Calculated properties

orthorhombic MgTi2O4 in Cmcm, No. 63 by PET-OMat-S (machine-learned potential) => volume of the unit cell (Z = 4) 280.4 Å³
rhombohedral LiMgZnMn3O8 in R3m, No. 160 by SevenNet-l3i5 (machine-learned potential) => volume of the unit cell (hexagonal axes, 42 atoms) 447.9 Å³
rhombohedral yttrium trifluoride in R-3c, No. 167 by PET-OMat-S (machine-learned potential) (remark: doubtful) => volume of the unit cell (hexagonal axes, 24 atoms) 502.0 Å³, volume per atom 20.92 Å³
rhombohedral NaBiSn2Te4 in R-3m, No. 166 by r²SCAN+rVV10 => volume of the unit cell (hexagonal axes) 775.4 Å³, number of formula units Z 3
tetragonal Hf4AlPb in I422, No. 97 by r2SCAN meta-GGA => volume of the unit cell (Z = 2) 258.3 Å³
hexagonal NiPd2Bi2 in P-6m2, No. 187 by r2SCAN meta-GGA => volume of the unit cell (5 atoms) 96.95 Å³
tetragonal Ba6SiGeO10 in I-42m, No. 121 by MACE-MPA-0 (machine-learned potential) => volume of the unit cell 642.9 Å³, number of formula units Z 2
NbV3O4(PO4)4 in I4 by r²SCAN+U => volume of the unit cell (Z = 2) 646.2 Å³
MoRh5Zn4 in P4/mmm by r2SCAN meta-GGA => volume of the unit cell 135.3 Å³, number of atoms in the cell 10
cubic NbRh3B in Pm-3m, No. 221 by r2SCAN meta-GGA => volume of the unit cell 67.65 Å³, number of formula units Z 1
tetragonal GaAl3N4 in P-4m2, No. 115 by HSE06 hybrid DFT => volume of the unit cell 85.12 Å³, number of atoms in the cell 8
trigonal CdIn2Sn2 in P-3m1, No. 164 by r²SCAN+rVV10 => volume of the unit cell (Z = 1) 127.5 Å³, volume per atom 25.50 Å³